Simulation summary

Task: estimate the DFT (r2SCAN) result for V3MoFe2 [P4/mmm].
Answer: ε_2 at 3 eV excluding the intraband (Drude) term 22 and ε_2 at 5 eV excluding the intraband (Drude) term 11

Task: estimate the DFT (r2SCAN) result for Al₂₀V₂Y [Fd3̄m].
Answer: ε_2 at 0.5 eV excluding the intraband (Drude) term 147, ε_2 at 0.75 eV excluding the intraband (Drude) term 125, ε_2 at 1 eV excluding the intraband (Drude) term 94, ε_2 at 1.25 eV excluding the intraband (Drude) term 62, ε_2 at 1.5 eV excluding the intraband (Drude) term 43 and ε_2 at 2 eV excluding the intraband (Drude) term 28

Task: estimate the DFT (r2SCAN) result for BiIn₂La₈ [C2/m].
Answer: ε_2 at 0.5 eV excluding the intraband (Drude) term 84, ε_2 at 0.75 eV excluding the intraband (Drude) term 59, ε_2 at 1 eV excluding the intraband (Drude) term 48, ε_2 at 1.25 eV excluding the intraband (Drude) term 38, ε_2 at 1.5 eV excluding the intraband (Drude) term 32 and ε_2 at 2 eV excluding the intraband (Drude) term 21

Q: What does DFT (r2SCAN) give for Zn₅Pd₆Ti [P2/m]?
A: The ε_2 at 0.5 eV excluding the intraband (Drude) term is 68, the ε_2 at 0.75 eV excluding the intraband (Drude) term is 43, the ε_2 at 1 eV excluding the intraband (Drude) term is 35, the ε_2 at 1.25 eV excluding the intraband (Drude) term is 32, the ε_2 at 1.5 eV excluding the intraband (Drude) term is 30 and the ε_2 at 2 eV excluding the intraband (Drude) term is 25.

Q: What does DFT (r2SCAN) give for Mg12In3Sn [P4/mmm]?
A: The ε_2 at 3 eV excluding the intraband (Drude) term is 7.9 and the ε_2 at 5 eV excluding the intraband (Drude) term is 1.2.

Task: estimate the DFT (r2SCAN) result for Ga₃Pd₂RuSc₃ [P6̄2m].
Answer: ε_2 at 3 eV excluding the intraband (Drude) term 20 and ε_2 at 5 eV excluding the intraband (Drude) term 8.3

Q: What does DFT (r2SCAN) give for MgNiIr4Ga2 [P4/mmm]?
A: The ε_2 at 0.5 eV excluding the intraband (Drude) term is 19, the ε_2 at 0.75 eV excluding the intraband (Drude) term is 22, the ε_2 at 1 eV excluding the intraband (Drude) term is 28, the ε_2 at 1.25 eV excluding the intraband (Drude) term is 33, the ε_2 at 1.5 eV excluding the intraband (Drude) term is 26 and the ε_2 at 2 eV excluding the intraband (Drude) term is 23.

Task: estimate the DFT (r2SCAN) result for Y2RuIr [P4/mmm].
Answer: ε_2 at 0.5 eV excluding the intraband (Drude) term 103, ε_2 at 0.75 eV excluding the intraband (Drude) term 39, ε_2 at 1 eV excluding the intraband (Drude) term 20, ε_2 at 1.25 eV excluding the intraband (Drude) term 15, ε_2 at 1.5 eV excluding the intraband (Drude) term 13 and ε_2 at 2 eV excluding the intraband (Drude) term 8.8

Task: estimate the DFT (r2SCAN) result for Pd₂RhSc₈ [C2/m].
Answer: ε_2 at 3 eV excluding the intraband (Drude) term 10 and ε_2 at 5 eV excluding the intraband (Drude) term 8.2

Task: estimate the DFT (r2SCAN) result for ScFe2Ga2C [P4/mmm].
Answer: ε_2 at 0.5 eV excluding the intraband (Drude) term 48, ε_2 at 0.75 eV excluding the intraband (Drude) term 42, ε_2 at 1 eV excluding the intraband (Drude) term 33, ε_2 at 1.25 eV excluding the intraband (Drude) term 30, ε_2 at 1.5 eV excluding the intraband (Drude) term 21 and ε_2 at 2 eV excluding the intraband (Drude) term 13

Q: What does DFT (r2SCAN) give for Pd₂La₂Ge [C2/c]?
A: The ε_2 at 3 eV excluding the intraband (Drude) term is 11 and the ε_2 at 5 eV excluding the intraband (Drude) term is 9.5.

Task: estimate the DFT (r2SCAN) result for Zn₄Cu₅ [I4/mmm].
Answer: ε_2 at 3 eV excluding the intraband (Drude) term 11 and ε_2 at 5 eV excluding the intraband (Drude) term 5.3

Q: What does DFT (r2SCAN) give for PtNiMg₂ [Fm3̄m]?
A: The ε_2 at 0.5 eV excluding the intraband (Drude) term is 165, the ε_2 at 0.75 eV excluding the intraband (Drude) term is 76, the ε_2 at 1 eV excluding the intraband (Drude) term is 37, the ε_2 at 1.25 eV excluding the intraband (Drude) term is 31, the ε_2 at 1.5 eV excluding the intraband (Drude) term is 23 and the ε_2 at 2 eV excluding the intraband (Drude) term is 15.

Q: What does DFT (r2SCAN) give for Sn₄Pd₄Y₃ [Immm]?
A: The ε_2 at 3 eV excluding the intraband (Drude) term is 13 and the ε_2 at 5 eV excluding the intraband (Drude) term is 7.5.

Task: estimate the DFT (r2SCAN) result for AuAg₂Ca₂ [C2/m].
Answer: ε_2 at 3 eV excluding the intraband (Drude) term 4.8 and ε_2 at 5 eV excluding the intraband (Drude) term 4.0

Q: What does DFT (r2SCAN) give for Ca2NiAg [Amm2]?
A: The ε_2 at 0.5 eV excluding the intraband (Drude) term is 29, the ε_2 at 0.75 eV excluding the intraband (Drude) term is 38, the ε_2 at 1 eV excluding the intraband (Drude) term is 26, the ε_2 at 1.25 eV excluding the intraband (Drude) term is 22, the ε_2 at 1.5 eV excluding the intraband (Drude) term is 20 and the ε_2 at 2 eV excluding the intraband (Drude) term is 15.